Simulation summary

At the r2SCAN level, the Ca2H3Br(10-11) surface (space group No. 164) shows a surface ionization energy of 4.1 eV.
According to PBEsol, a 2D slab of ordered PbS0.5Se0.5 (+1.6% in-plane biaxial strain) (remark: doubtful) has an ionization potential of 4.5 eV.
According to HSE06, the MgCdSn2As4(110) surface (space group No. 82) (top layer MgSnAs2, then CdSnAs2, from the bulk band edges) has a surface ionization energy of 5.3 eV.
At the HSE06 level, the (10-11) surface of RbGdS2 (space group R-3m) (ending in half a plane of Rb over S, from the bulk band edges) shows a surface ionization energy of 4.9 eV.
According to r2SCAN+rVV10, the C14H14MnN10(100) surface (space group No. 14) (top layer H (out of HN), then C, N, H, C, C, H, H, C, C, H, C, C, H, H, N, N, H, H, C, C, H, C, C, H, H, C, C, H, N, C, N, N, HN and Mn, from the bulk band edges) has a surface ionization energy of 4.5 eV.
At the r2SCAN level, the barium zinc orthosilicate(11-20) surface (space group No. 173) (top layer half a plane of Ba, then O, from the bulk band edges) shows a surface ionization energy of 5.2 eV.
At the HSE06 level, the silver mercuric iodide(102) surface (space group No. 82) (top layer I, then Ag2HgI2, from the bulk band edges) shows a surface ionization energy of 6.6 eV.
At the r2SCAN+rVV10 level, the CoC4N2H4Cl2(021) surface (space group No. 65) (top layer 0.5 Cl (out of C2Cl), then 2 H, C2Cl0.5 (out of C2Cl) and CoN2, from the bulk band edges) shows a surface ionization energy of 6.0 eV.